Computed values

monoclinic AlMn2O2F3 (space group #8); r²SCAN+U; net moment 0.00 μB/atom